DFT results

## P4/nmm LaOBr(001) on P63/mmc Co(10-10)
r2SCAN+rVV10 results
remark: carriers leaked into the film; an idealized interface; this method failed its lab check
frozen-ion inverse interfacial capacitance: -0.7 m²/F
frozen-ion interfacial contribution to the equivalent oxide thickness: -0.2 Å

## face-centered cubic Pt(111) covered by monoclinic Y2SiO5(11-1), which rearranged
r2SCAN+rVV10 results
remark: an idealized interface; this method failed its lab check
frozen-ion inverse interfacial capacitance: 1.0 m²/F
frozen-ion interfacial contribution to the equivalent oxide thickness: 0.3 Å